Calculated properties

crystal & space group & method & result \\
\hline
AuScS2 & P2/c & DFT (r2SCAN) & electron band mass 0.55 m_0 \\
Sc2HfCuAu2Zn3 & Amm2 & DFT (r2SCAN) & colour parameter L* 81; CIELAB a* (+ red, − green) 1; CIE b* 4; C* value in CIELAB color space 4 \\